DFT results

Calculations on disilicon carbide [No. 164] with GFN1-xTB (tight binding) yield a cell volume V (6 atoms) of 95.75 Å³.

Calculations on Cd2STe [P3m1] with PBEsol yield a cell volume (4 atoms) of 117.6 Å³.